Simulation summary

formula	space group	method	remark	result
ZnAg2GeSeS3	Cm, #8	r2SCAN+rVV10	-	hole effective mass in the heaviest direction 8.05 m0; energy separation between the highest and second-highest valence bands at the VBM k-point 0.14 eV; smallest energy separation to the next band among states near the valence band maximum 0.07 eV; energy separation between the VBM and the opposite-spin valence band edge 0.00 eV
GaMg2AsN4	Pmn21, #31	a calculation of effective masses (r2SCAN on HSE06's structure, without spin-orbit coupling)	or more	hole effective mass in the heaviest direction 50 m0